DFT results

We ran r2SCAN+rVV10 on DyPaPo₄ (No. 44) and found that its total magnetization excluding 4f moments is 0.00 μB per formula unit.